First-principles data

compound & space group & method & result \\
\hline
C4H8F4MoN2O4Zn & P3121, No. 152 & r²SCAN+rVV10 & 4d orbital population per Mo atom (occupied states) 3.2; band center ε_4d − E_VBM of occupied Mo states -4.81 eV; 2p orbital population per C atom (occupied states) 2.8; band center ε_2p − E_VBM of occupied C states -5.08 eV; 2p orbital population per O atom (occupied states) 4.8; band center ε_2p − E_VBM of occupied O states -3.36 eV \\
In3ZnNi12 & P4/mmm, No. 123 & r²SCAN & 3d orbital population per Ni atom (occupied states) 8.9; centroid of the occupied Ni 3d PDOS (EF = 0) -1.77 eV; 3d orbital population per Zn atom (occupied states) 10; centroid of the occupied Zn 3d PDOS (EF = 0) -7.19 eV; 5s orbital population per In atom (occupied states) 1.3; centroid of the occupied In 5s PDOS (EF = 0) -6.72 eV \\
Ga6TaHf & P4/mmm, No. 123 & r²SCAN & 5d orbital population per Hf atom (occupied states) 3.4; centroid of the occupied Hf 5d PDOS (EF = 0) -2.64 eV; 5d orbital population per Ta atom (occupied states) 4.3; centroid of the occupied Ta 5d PDOS (EF = 0) -2.67 eV; 4s orbital population per Ga atom (occupied states) 1.0; centroid of the occupied Ga 4s PDOS (EF = 0) -6.84 eV \\
Au3Dy3Sb4 & I-43d, No. 220 & r²SCAN & 5d orbital population per Dy atom (occupied states) 2.1; band center ε_5d − E_VBM of occupied Dy states -2.63 eV; 5d orbital population per Au atom (occupied states) 9.6; band center ε_5d − E_VBM of occupied Au states -5.25 eV; 5s orbital population per Sb atom (occupied states) 1.6; band center ε_5s − E_VBM of occupied Sb states -9.23 eV \\
SnZr5Sb2 & I4/mcm, No. 140 & r²SCAN & 5s orbital population per Sb atom (occupied states) 1.5; centroid of the occupied Sb 5s PDOS (EF = 0) -10.29 eV; 5p orbital population per Sb atom (occupied states) 3.6; centroid of the occupied Sb 5p PDOS (EF = 0) -3.70 eV \\
Mg24Ho5 & I-43m, No. 217 & r²SCAN & 5d orbital population per Ho atom (occupied states) 2.8; centroid of the occupied Ho 5d PDOS (EF = 0) -1.27 eV \\
MnCu4Zn & C2/m & r²SCAN & 3d orbital population per Mn atom (occupied states) 5.7; centroid of the occupied Mn 3d PDOS (EF = 0) -3.19 eV; 3d orbital population per Cu atom (occupied states) 9.8; centroid of the occupied Cu 3d PDOS (EF = 0) -3.25 eV; 3d orbital population per Zn atom (occupied states) 10; centroid of the occupied Zn 3d PDOS (EF = 0) -7.66 eV \\
Cs3Er2I9 & P63/mmc & r²SCAN+rVV10 & 5p orbital population per Cs atom (occupied states) 6.0; band center ε_5p − E_VBM of occupied Cs states -7.57 eV; 5d orbital population per Er atom (occupied states) 1.9; 5p orbital population per I atom (occupied states) 5.4; band center ε_5p − E_VBM of occupied I states -1.39 eV \\
HfNiRhCu & Pmmm & r²SCAN & 3d orbital population per Cu atom (occupied states) 9.7; centroid of the occupied Cu 3d PDOS (EF = 0) -3.85 eV \\
Hf4SiN3 & P63/mmc & r²SCAN & 5d orbital population per Hf atom (occupied states) 2.6; centroid of the occupied Hf 5d PDOS (EF = 0) -4.22 eV; 3p orbital population per Si atom (occupied states) 2.8; centroid of the occupied Si 3p PDOS (EF = 0) -3.59 eV; 2p orbital population per N atom (occupied states) 4.1; centroid of the occupied N 2p PDOS (EF = 0) -6.04 eV \\
Ru4Zr5Hf & P4/mmm, No. 123 & r²SCAN & 5d orbital population per Hf atom (occupied states) 3.1; centroid of the occupied Hf 5d PDOS (EF = 0) -1.23 eV; 4d orbital population per Zr atom (occupied states) 2.9; centroid of the occupied Zr 4d PDOS (EF = 0) -2.52 eV; 4d orbital population per Ru atom (occupied states) 7.4; centroid of the occupied Ru 4d PDOS (EF = 0) -2.68 eV \\
Cr2LaC2 & Fddd, No. 70 & r²SCAN & 5d orbital population per La atom (occupied states) 2.1; 4f orbital population per La atom (occupied states) 0.2; centroid of the occupied La 4f PDOS (EF = 0) -2.10 eV; 3d orbital population per Cr atom (occupied states) 4.9; centroid of the occupied Cr 3d PDOS (EF = 0) -2.36 eV; 2p orbital population per C atom (occupied states) 3.3 \\